Formula & Symmetry & System & Theory & Remark & Result \\
\hline
Mg-Ti-Cu-In compound MgTiCu4In2 & P4/mmm & - & PET-OMat-S (machine-learned potential) & - & lowest zone-center optical phonon frequency (negative if imaginary) 35.70 cm-1 \\
SiTe & Cmc21 & - & HSE06+D3(BJ) & - & lowest zone-center optical phonon frequency (negative if imaginary) 63.29 cm-1 \\
W-Al compound WAl & Fd-3m & - & vdW-DF3-opt1 & - & lowest zone-center optical phonon frequency (negative if imaginary) 148.3 cm-1 \\
AlSnTe3 (aluminum tin telluride) & P-31m & (0001) in-plane biaxial strain of -2% & rVV10 & - & lowest zone-center optical phonon frequency (negative if imaginary) 18.48 cm-1 \\
AuSn2 & Pnnm & - & MACE-MPA-0 (machine-learned potential) & doubtful: it relaxed to a cell whose proportions differ from the given one's by over 8% & lowest zone-center optical phonon frequency (negative if imaginary) 36.06 cm-1 \\
Cd2OS & P3m1 & external pressure of 2 GPa & DFT (PBEsol) & - & lowest zone-center optical phonon frequency (negative if imaginary) 35.56 cm-1 \\
LaLi2O6I & R-3 & external pressure of 8 GPa & DFT (PBEsol) & - & lowest zone-center optical phonon frequency (negative if imaginary) 117.7 cm-1; mean high-frequency relative permittivity 3.821; n_avg (long-wavelength limit, mean over directions) 1.955; birefringence Δn (n_e − n_o) 0.071 \\
HfMoS3Te & P3m1 & at 2 GPa & r²SCAN+D3(BJ) & - & lowest zone-center optical phonon frequency (negative if imaginary) 28.13 cm-1 \\